Calculated properties

r2SCAN+rVV10 run on Cs3ErSc2Te6 (C2/m) finished: mean electron mass = 0.56 m_e